Calculated properties

Compound, Space group, System, Method, Remark, Result
manganese gold iodide (MnAuI6), "C2/m, #12", -, r2SCAN+U+rVV10, -, formation energy from the elements -0.25 eV/atom
Zn2InGa6 intermetallic, "C2/m, #12", -, r2SCAN, -, mean net atomic charge of Zn from Bader analysis 0.00 e; mean net atomic charge of In from Bader analysis 0.32 e; mean net atomic charge of Ga from Bader analysis -0.05 e
Sc3Zn9Ga2, Immm, -, r2SCAN, -, ρλ along the worst axis 19.7 ×10⁻¹⁶ Ω m²
lithium uranium tungsten oxide (Li2U4W4O25), "C2/c, #15", -, r2SCAN with spin–orbit coupling, -, VB spin splitting 0.00 meV; spin-splitting coefficient αVB 0.00 eV Å; spin-splitting energy ΔE (CB) 0.00 meV; linear spin-splitting coefficient of the conduction band 0.00 eV Å
sodium manganese sulfide (Na6MnS4), "P63mc, #186", -, r2SCAN, -, θCW -6.9 K
sodium cadmium arsenide (NaCdAs), "Pnma, #62", n-type carriers, r2SCAN with spin–orbit coupling, "The undoped crystal's own electrons and holes change the coefficient by 10 μV/K or more up to 10¹⁸ per cm³ at 600 K and up to 10¹⁹ at 900 K, and the second set's often at heavier doping and lower temperature too. Those values hang on the gap, and on giving electrons and holes the same relaxation time. r2SCAN can close a real gap. HSE06 gives these bands a gap of 0.14 eV", thermoelectric power (TEP) at 300 K with doping of 1e+19 per cubic centimetre -40 uV/K
Zn8TeSe7, "F-43m, #216", "F_Te, optimal growth conditions for forming the defect", r2SCAN with HSE06 band edges, -, defect formation energy of the +1 charge state for EF at the valence band edge -0.20 eV; defect formation energy of the -1 charge state for EF at the valence band edge 3.31 eV
GaAs (111)B [F-43m] grown on ZrSe2 (0001) [P-3m1], -, -, r2SCAN+rVV10 with HSE06 band edges, -, valence band offset of the film with respect to the substrate 0.566 eV; conduction band offset of the film with respect to the substrate 1.03 eV
Ti2Pb intermetallic, "Cmcm, #63", -, MACE-MPA-0 (machine-learned potential), -, formation energy from the elements -0.04 eV/atom
strontium zinc oxide (SrZn2O3), "Immm, #71", -, DD-r2SCANH with spin-orbit coupling, -, offset of the lowest direct gap above the band gap computed with DD-r²SCANH 0.67 eV
Mg8Ag2In intermetallic, "C2/m, #12", -, r2SCAN, -, volume per atom 22.0 Å³/atom
cesium vanadium chloride (CsVCl3), "P63/mmc, #194", at 300 kelvin, r2SCAN+U+rVV10, -, median speed of the phonons responsible for heat conduction along the hardest heat-flow direction 1.4 km s⁻¹; median lifetime of the phonons responsible for heat conduction along the hardest heat-flow direction 6.9 ps
barium indium iodide (Ba5InI4), "I4/m, #87", -, r2SCAN+rVV10, -, absorption cross section per unit volume of a small sphere in water from 400 to 700 nm 28 μm²/μm³; absorption cross section per unit volume of a small sphere in water from 700 to 1350 nm 16 μm²/μm³
strontium magnesium nitride (SrMg2N2), "P-3m1, #164", "neutral Va_Mg, Mg-rich limit", r2SCAN, -, unrelaxed defect formation energy 5.53 eV; ΔM_tot 2 Bohr magnetons
YFe3, R-3m, -, r2SCAN, -, crystal density 6.75 g/cm^3; decomposition energy ΔEd (compound minus competing phases) 28 meV atom⁻¹; cohesive energy Ec 4.52 eV/atom; DOS at EF 0.58 per eV per atom
Np2Co2In intermetallic, "P4/mbm, #127", -, r2SCAN, -, absolute value of eQV_zz/h at the indium nucleus 152 MHz; highest-frequency In NQR line 25.4 MHz